DFT results

compound	method	remark	lowest plasmon energy for the most conductive or the average polarisation [eV]
ZrSi2-type HfSi2	r²SCAN, for the best-conducting or the mean polarisation	above a zero of ε1 at 0.90 eV that is too damped to count	19.02